First-principles data

compound, symmetry, theory, result, measured
ScFe2P, Fm-3m, r2SCAN+rVV10, calculated density 6.78 g/cm³; energy relative to competing phases 609 meV per atom; cohesive energy Ec 4.65 eV atom⁻¹, -
Cs2LiScI6, Fm-3m, r2SCAN+rVV10, calculated density 4.54 g/cm³; energy relative to competing phases 10 meV per atom; cohesive energy Ec 3.20 eV atom⁻¹, -
Y2O2(CN2), P-3m1, r2SCAN+rVV10, calculated density 4.30 g/cm³; energy relative to competing phases -65 meV per atom; cohesive energy Ec 6.97 eV atom⁻¹, -
B2 CsBr, -, r2SCAN+rVV10, calculated density 4.57 g/cm³; energy relative to competing phases -334 meV per atom; cohesive energy Ec 3.19 eV atom⁻¹, "density = 4.44 g/cm³ (CsCl type, 293 K), cohesive energy = 141.9 kcal/mol"
Ti2NbH2, I4/mmm, r2SCAN, calculated density 5.64 g/cm³; cohesive energy Ec 4.33 eV atom⁻¹; DOS at the Fermi level 0.977 per eV per atom, -
Li3Ni2F10, P2, r2SCAN+U, calculated density 3.36 g/cm³; DOS at the Fermi level 0.037 per eV per atom, -
CrTiCl4, C2/c, r2SCAN+U+rVV10, calculated density 2.90 g/cm³; energy relative to competing phases 14 meV per atom, -
CsICl, I4/mmm, r2SCAN+rVV10, calculated density 3.74 g/cm³; energy relative to competing phases 16 meV per atom; cohesive energy Ec 2.73 eV atom⁻¹, -
GeIrS, Pca21, r2SCAN+rVV10, calculated density 9.99 g/cm³; cohesive energy Ec 5.28 eV atom⁻¹; DOS at the Fermi level 0.591 per eV per atom, -
Nb3CuB4, Pmmm, r2SCAN, calculated density 7.53 g/cm³; DOS at the Fermi level 0.373 per eV per atom, -
Rb2AuBr, P4/mmm, r2SCAN, calculated density 5.32 g/cm³; cohesive energy Ec 2.69 eV atom⁻¹, -
EuO(OH), P21/m, r2SCAN, calculated density 6.49 g/cm³; energy relative to competing phases -27 meV per atom; cohesive energy Ec 4.95 eV atom⁻¹, -
HfNbMo, P4122, PBE, calculated density 10.72 g/cm³; cohesive energy Ec 6.66 eV atom⁻¹; DOS at the Fermi level 0.97 per eV per atom, -
SrGaN, P4/nmm, r2SCAN, calculated density 5.08 g/cm³; energy relative to competing phases 22 meV per atom; cohesive energy Ec 3.86 eV atom⁻¹; DOS at the Fermi level 0.17 per eV per atom, -
MgB4, Pnma, r2SCAN, calculated density 2.53 g/cm³; energy relative to competing phases -7 meV per atom; cohesive energy Ec 5.47 eV atom⁻¹, density = 2.495 g/cm³ (pycnometry)
SrPtPb3, I4mm, r2SCAN, calculated density 10.25 g/cm³; energy relative to competing phases 23 meV per atom; cohesive energy Ec 3.65 eV atom⁻¹; DOS at the Fermi level 0.35 per eV per atom, -
VO2, Imma, r2SCAN+U, calculated density 1.94 g/cm³; energy relative to competing phases 141 meV per atom; DOS at the Fermi level 0.15 per eV per atom, VO2 (P21/c): density = 4.65 g/cm³ (specific gravity)
TlAlO2, Pna21, r2SCAN, calculated density 7.24 g/cm³; energy relative to competing phases -10 meV per atom; cohesive energy Ec 5.17 eV atom⁻¹, -
K3MoSbF5, P-1, r2SCAN+U, calculated density 3.34 g/cm³; energy relative to competing phases 128 meV per atom, -
RaGaReN4, I-4, PBEsol, calculated density 6.91 g/cm³, -
cryolite-type Na3YF6, -, r2SCAN, calculated density 3.22 g/cm³; energy relative to competing phases 63 meV per atom; cohesive energy Ec 4.79 eV atom⁻¹, -
Li2GeN2, P21/c, r2SCAN+rVV10, calculated density 3.84 g/cm³; cohesive energy Ec 3.96 eV atom⁻¹, -
BaCu2Sb2, I4/mmm, r2SCAN, calculated density 7.10 g/cm³; energy relative to competing phases 9 meV per atom; cohesive energy Ec 3.52 eV atom⁻¹; DOS at the Fermi level 0.23 per eV per atom, -
CrS2, Pnnm, PBE, calculated density 3.98 g/cm³; cohesive energy Ec 4.00 eV atom⁻¹; DOS at the Fermi level 0.05 per eV per atom, -